DFT results

r2SCAN with HSE06 band edges gives V_Cu in ordered Ba0.5Sr0.5CuSeF (P4mm) (under the most favorable growth conditions for the defect) a formation energy (EF = Eg/2) of -0.59 eV.

r2SCAN with HSE06 band edges predicts that interstitial H in MgZn3S4 (P-43m) (in the growth that favours it most) has a formation energy (EF = Eg/2) of 1.92 eV.

r2SCAN with HSE06 band edges gives Si_Mg in SrMg3SiN4 (I41/a) (at (0.03, 0.4, 0.06), Wyckoff 16f, defect E_form minimized over allowed chemical potentials) a formation energy (EF = Eg/2) of 0.64 eV.

r2SCAN with HSE06 band edges gives H_i in Sr7Hf(BO3)6 (R-3) (under the most favorable growth conditions for the defect) a formation energy (EF = Eg/2) of 1.44 eV.